When KNi2F8 [P-1] is calculated with PET-OMat, harmonic (on a structure that the potential relaxed and DFT didn't), the ω_upper/ω_lower of the lowest phonon gap (MLIP, 1 if none) is 1.08, the vibrational zero-point energy calculated with a machine learning force field is 51.5 meV atom⁻¹, the vibrational entropy at 298 K from a machine-learning potential is 289 J/(mol K) and the harmonic vibrational heat capacity at T = 298 K using a machine-learning force field (MLFF) is 229 J/(mol K).

When YRu [Pm-3m] is calculated with a learned potential, harmonic, on a structure that the potential relaxed and DFT didn't, the ω_upper/ω_lower of the lowest phonon gap (MLIP, 1 if none) is 1, the vibrational zero-point energy calculated with a machine learning force field is 25.9 meV atom⁻¹ and the vibrational entropy at 298 K from a machine-learning potential is 73.0 J/(mol K).

When YBiCu2S4 [P3m1] is calculated with PET-MAD, harmonic (on a structure that the potential relaxed and DFT didn't), the ω_upper/ω_lower of the lowest phonon gap (MLIP, 1 if none) is 1, the vibrational zero-point energy calculated with a machine learning force field is 30.5 meV atom⁻¹, the vibrational entropy at 298 K from a machine-learning potential is 286.4 J/(mol K) and the harmonic vibrational heat capacity at T = 298 K using a machine-learning force field (MLFF) is 187.2 J/(mol K).

We ran a learned potential, harmonic, on a structure that the potential relaxed and DFT didn't on KNa2B3O6 [Cc] (element: Na) and found that its ω_upper/ω_lower of the lowest phonon gap (MLIP, 1 if none) is 1.32, its vibrational zero-point energy calculated with a machine learning force field is 97.5 meV atom⁻¹, its vibrational entropy at 298 K from a machine-learning potential is 232 J/(mol K), its centroid of the Na partial VDOS from a machine-learned force field (MLFF) is 159 cm-1 and its 1D u_rms (Na, 298 K, ML potential) is 0.157 Å.

When LaPtH5 [P21] is calculated with PET-OMat, harmonic, on a structure that the potential relaxed and DFT didn't, the ω_upper/ω_lower of the lowest phonon gap (MLIP, 1 if none) is 1.58, the vibrational zero-point energy calculated with a machine learning force field is 139.7 meV atom⁻¹ and the vibrational entropy at 298 K from a machine-learning potential is 118.3 J/(mol K).

When K3Nb3O6(BO3)2 [P31m] is calculated with a learned potential, harmonic, on a structure that the potential relaxed and DFT didn't, the ω_upper/ω_lower of the lowest phonon gap (MLIP, 1 if none) is 1.09, the vibrational zero-point energy calculated with a machine learning force field is 77.6 meV atom⁻¹ and the vibrational entropy at 298 K from a machine-learning potential is 414 J/(mol K).

When ordered LiSr0.75Ca0.25As [P63/mmc] is calculated with a learned potential, harmonic, on a structure that the potential relaxed and DFT didn't, the ω_upper/ω_lower of the lowest phonon gap (MLIP, 1 if none) is 1.24, the vibrational zero-point energy calculated with a machine learning force field is 37.1 meV atom⁻¹ and the vibrational entropy at 298 K from a machine-learning potential is 95.7 J/(mol K).

We ran PET-OMAD, harmonic (on a structure that the potential relaxed and DFT didn't) on BaB2Te4 [I422] (element: Ba) and found that its ω_upper/ω_lower of the lowest phonon gap (MLIP, 1 if none) is 2.81, its vibrational zero-point energy calculated with a machine learning force field is 39.7 meV atom⁻¹, its vibrational entropy at 298 K from a machine-learning potential is 259.0 J/(mol K), its harmonic vibrational heat capacity at T = 298 K using a machine-learning force field (MLFF) is 152.6 J/(mol K), its centroid of the Ba partial VDOS from a machine-learned force field (MLFF) is 80 cm-1 and its 1D u_rms (Ba, 298 K, ML potential) is 0.130 Å.